Simulation summary

With PBEsol, we obtain for HfPd<sub>2</sub>Co (space group P4/mmm) an orbital magnetic moment of the most magnetic element of 0.057 μ_B.